Computed values

Within r2SCAN+rVV10, orthorhombic CuMgNiCoSe4 [Cmm2] is found to have a unit-cell volume (Z = 8) of 1248 Å³.

Within PET-MAD-S 1.6 (machine-learned potential), ZnSiN2 [R3m] is found to have a unit-cell volume (hexagonal axes, Z = 3) of 125.3 Å³ and a volume per atom of 10.44 Å³.

Within r2SCAN+rVV10, (H3O)2GeF6·2H2O [P21/c] is found to have a unit-cell volume (42 atoms) of 372.1 Å³.

tetragonal intermetallic Sc3Co2Sn [P4/mmm] was studied in DFT-r2SCAN (remark: doubtful: it relaxed to a cell whose proportions differ from the given one's by over 8%), where its unit-cell volume equals 108.1 Å³ and its number of atoms in the cell equals 6.

tetragonal Tl4CuCrF8 (thallium copper chromium fluoride) [P4/mmm] was studied in PBE+U, where its unit-cell volume equals 255.8 Å³ and its number of formula units Z equals 1.

tetragonal intermetallic Ta2Au [P42/mnm] was studied in DFT-r2SCAN, where its unit-cell volume (Z = 10) equals 525.3 Å³.

Within DFT-r2SCAN, hexagonal intermetallic HfNiGa [P-62m] is found to have a unit-cell volume of 136.4 Å³ and a number of atoms in the cell of 9.

Within DFT-PBE, tetragonal intermetallic IrAl2 [P4/mmm] is found to have a unit-cell volume of 51.73 Å³, a number of atoms in the cell of 3 and a volume per atom of 17.24 Å³.

Fe2PtNi9 [Cmmm] was studied in EAM (force field), where its unit-cell volume (Z = 2) equals 266.6 Å³.

Within r2SCAN+rVV10, tetragonal Rb2KZn2F7 (rubidium potassium zinc fluoride) [I4/mmm] is found to have a unit-cell volume of 357.6 Å³, a number of atoms in the cell of 24 and a volume per atom of 14.90 Å³.

cubic intermetallic MnFe7 [Fm-3m] was studied in HSE03, where its unit-cell volume (32 atoms) equals 423.2 Å³.

In3Te4 [R-3m] was studied in r2SCAN+D3(BJ), where its unit-cell volume (hexagonal axes, Z = 3) equals 651.3 Å³.

rhombohedral MgSnN2 (magnesium tin nitride) [R-3m] was studied in DFT-PBEsol, where its unit-cell volume (hexagonal axes, Z = 3) equals 134.6 Å³.

Sr3ZnO4 [Cmmm] was studied in MACE-MPA-0 (machine-learned potential), where its unit-cell volume (16 atoms) equals 257.3 Å³.

orthorhombic MgCd4SeTe4 [Imm2] was studied in PET-OMat-S (machine-learned potential), where its unit-cell volume equals 688.7 Å³ and its number of formula units Z equals 2.

cubic intermetallic Ti2MnOs [Fm-3m] was studied in PET-OMat-S (machine-learned potential), where its unit-cell volume equals 226.1 Å³, its number of formula units Z equals 4 and its volume per atom equals 14.13 Å³.

orthorhombic K2PdO2 (potassium palladium oxide) [Immm] was studied in DFT-r2SCAN, where its unit-cell volume equals 160.7 Å³ and its number of atoms in the cell equals 10.

trigonal Ta2VO6 (tantalum vanadium oxide) [P-31m] was studied in DFT-r2SCAN, where its unit-cell volume equals 105.2 Å³ and its number of formula units Z equals 1.

PbFCl-type ZrOS was studied in HISS+SOC, where its unit-cell volume equals 80.97 Å³ and its number of atoms in the cell equals 6.

monoclinic HfTiZr2Ni2Si6 [Cm] was studied in DFT-PBEsol, where its unit-cell volume equals 366.8 Å³ and its number of formula units Z equals 2.

cubic LaSn3P4 (lanthanum tin phosphide) [Pm-3m] was studied in PET-OMAD-S (machine-learned potential), where its unit-cell volume equals 184.3 Å³ and its number of atoms in the cell equals 8.

Within DFT-r2SCAN, tetragonal BeAg2SiS4 [I-4] is found to have a unit-cell volume (16 atoms) of 305.7 Å³.

tetragonal K2CAs2 [I4/mmm] was studied in WC, where its unit-cell volume equals 405.7 Å³ and its number of atoms in the cell equals 10.

Within SevenNet-l3i5 (machine-learned potential), trigonal SrZrP2O8 [P-3] is found to have a unit-cell volume (12 atoms) of 175.8 Å³.